Calculated properties

With r2SCAN+rVV10, we obtain for LaNbO$_{4}$ (#88) a unit-cell volume (Z = 4) of 335.6 Å³ and a volume per atom of 13.98 Å³.
Calculations on KBiSeTe (R3m) with LAK yield a conventional cell volume (hexagonal axes) of 422.2 Å³, a number of atoms in the cell of 12 and a volume per atom of 35.18 Å³.
With DFT (PBEsol), we obtain for HfSi$_{3}$O$_{8}$ (#42) a cell volume (Z = 4) of 981.0 Å³.
With SCAN+rVV10, we obtain for BaMg$_{3}$Te$_{4}$ (#221) a unit cell volume (8 atoms) of 253.5 Å³ and a volume per atom of 31.69 Å³.
With DFT (PBEsol), we obtain for PdCuNiSn (#25) a unit cell volume of 112.3 Å³, a number of atoms in the cell of 8 and a volume per atom of 14.04 Å³.
Calculations on TiWP$_{2}$ (#164) with r2SCAN meta-GGA yield a unit-cell volume of 58.92 Å³ and a number of atoms in the cell of 4.
Calculations on K$_{2}$CuNbSe$_{4}$ (#70) with r2SCAN+rVV10 yield a cell volume of 1818 Å³ and a number of atoms in the cell of 64.
With HSE06 hybrid DFT, we obtain for NbRu (#65) a volume of the unit cell of 124.5 Å³ and a number of atoms in the cell of 8.